Calculated properties

Compound  Functional  Remark  Static dielectric constant
non-crystalline 80.2Ga2O3–19.8SnO2 (mol%)  r²SCAN  a learned potential made the glass  11.745